Simulation summary

* SiO$_{2}$–B$_{2}$O$_{3}$–Al$_{2}$O$_{3}$ glass (71 mol% SiO$_{2}$, 23.2 mol% B$_{2}$O$_{3}$, 5.8 mol% Al$_{2}$O$_{3}$): r2SCAN+rVV10 (remark: a learned potential made the glass) density ρ 2.174 g/cc, modulus of elasticity in tension 52.980 GPa, avg. CN of cations 3.640, mean nearest-neighbour bond distance 1.555 Å, E$_{form}$ -2.833 eV/atom
* Rb2NbBr2Cl4 (I4/mmm): r2SCAN+rVV10 density ρ 3.58 g/cc
* SrCa2Mg6N6 (P-31m): r²SCAN density ρ 3.255 g/cc, mean nearest-neighbour distance 2.214 Å, lattice constant a 6.166 Å, c lattice constant 6.162 Å, Sr–neighbour distance averaged over the 6 closest atoms 2.671 Å, Ca–neighbour distance averaged over the 6 closest atoms 2.649 Å
* CaYO$_{4}$B (Pnma, No. 62): r²SCAN density ρ 3.77 g/cc, decomposition energy (negative if stable) -8 meV atom⁻¹, cohesive energy (E$_{coh}$) 6.76 eV/atom
* Ag3TaTe2Se2 (Cmm2): r2SCAN+rVV10 density ρ 6.25 g/cc, decomposition energy (negative if stable) 73 meV atom⁻¹, cohesive energy (E$_{coh}$) 3.86 eV/atom
* Hf$_{6}$ScPb$_{2}$N$_{6}$ (P-3m1, No. 164): r²SCAN density ρ 12.10 g/cc, decomposition energy (negative if stable) 53 meV atom⁻¹, cohesive energy (E$_{coh}$) 6.66 eV/atom, total density of states (TDOS) at E$_{F}$ 0.32 per eV per atom
* AlZn$_{3}$Ni$_{3}$ (R-3m, No. 166): r²SCAN density ρ 7.340 g/cc, mean nearest-neighbour distance 2.445 Å, lattice constant a 7.981 Å, c lattice constant 4.911 Å, mean Al-site bond distance (CN = 6) 2.445 Å
* Pt$_{3}$S$_{2}$ (Pmmm, No. 47): r2SCAN+rVV10 density ρ 12.19 g/cc, decomposition energy (negative if stable) 21 meV atom⁻¹, cohesive energy (E$_{coh}$) 5.30 eV/atom, total density of states (TDOS) at E$_{F}$ 0.24 per eV per atom
* Cu$_{6}$BiCs$_{4}$SbF$_{22}$ (Pm, No. 6): r2SCAN+U density ρ 4.86 g/cc, decomposition energy (negative if stable) 25 meV atom⁻¹
* NbRbTe$_{2}$ (P6$_{3}$/mmc, No. 194): r2SCAN+rVV10 density ρ 6.18 g/cc, decomposition energy (negative if stable) 72 meV atom⁻¹, cohesive energy (E$_{coh}$) 3.93 eV/atom
* SiO$_{2}$–Sc$_{2}$O$_{3}$ glass (94.2 mol% SiO$_{2}$, 5.8 mol% Sc$_{2}$O$_{3}$): a learned potential density ρ 2.300 g/cc, number of atoms per unit volume 66.807 atoms/nm³, cation coordination number (average) 4.097
* Li2AuSi (F-43m): r²SCAN density ρ 7.197 g/cc, mean nearest-neighbour distance 2.616 Å, lattice constant a 6.042 Å, mean Si-site bond distance (CN = 8) 2.616 Å